1. barium strontium oxide (Ba2SrO3) [Fddd], (103) face, top layer Ba2SrO3, then Ba2SrO3, from the bulk band edges: hybrid DFT (HSE06) surface electron affinity (EA) 0.4 eV
2. copper nickel fluoride (CuNiF4) [P21/c], (100) face, top layer F, then Cu, from the bulk band edges: r2SCAN+U surface electron affinity (EA) 5.3 eV